At the DFT-r2SCAN level, ScPtSn (F-43m) shows a volume of the unit cell (Z = 4) of 259.4 Å³.
According to DFT-PBE, AlInGa2P3As (Pm) has a volume of the unit cell (8 atoms) of 184.5 Å³.
At the DFT-r2SCAN level, SrGa2Se2Te2 (Cccm) shows a volume of the unit cell of 860.9 Å³, a number of atoms in the cell of 28 and a volume per atom of 30.74 Å³.
At the DFT-r2SCAN level, Mn5GeSi2 (Amm2) shows a volume of the unit cell of 417.9 Å³, a number of atoms in the cell of 32 and a volume per atom of 13.06 Å³.
According to GFN1-xTB (tight binding), Ge-II has a volume of the unit cell (4 atoms) of 76.94 Å³.
According to DFT-r2SCAN, MgAg6Al (P-6m2) has a volume of the unit cell of 135.8 Å³, a number of formula units Z of 1 and a volume per atom of 16.98 Å³.
According to DFT-r2SCAN, KNa2MgP (P4/nmm) has a volume of the unit cell of 302.1 Å³ and a number of formula units Z of 2.
According to DFT-r2SCAN, Tl2FeSnTe4 (I-42m) has a volume of the unit cell (16 atoms) of 525.0 Å³ and a volume per atom of 32.81 Å³.
According to B3LYP, TlInP2Se6 (P-1) (remark: it relaxed far from the starting structure) has a volume of the unit cell of 711.6 Å³ and a number of formula units Z of 2.
At the rev-vdW-DF2 level, PtPdSe4 (P2_1/c) shows a volume of the unit cell (12 atoms) of 267.4 Å³.
According to r²SCAN+rVV10, Pb2SbAt (R-3m) has a volume of the unit cell (hexagonal axes, 12 atoms) of 436.8 Å³.
At the DFT-PBEsol level, Na2InSn (Pmmm) shows a volume of the unit cell of 101.5 Å³, a number of atoms in the cell of 4 and a volume per atom of 25.37 Å³.
At the DFT-r2SCAN level, MgWO4 (C2/m) shows a volume of the unit cell (Z = 8) of 645.6 Å³ and a volume per atom of 13.45 Å³.
According to DFT-r2SCAN, LiPtIn2 (Fm-3m) has a volume of the unit cell of 280.0 Å³ and a number of atoms in the cell of 16.
According to revPBE+D3, green phase BaEr2CuO5 has a volume of the unit cell of 482.0 Å³ and a number of atoms in the cell of 36.
At the PET-OMat-S (machine-learned potential) level, NbSn (R-3m) shows a volume of the unit cell (hexagonal axes, 6 atoms) of 123.0 Å³.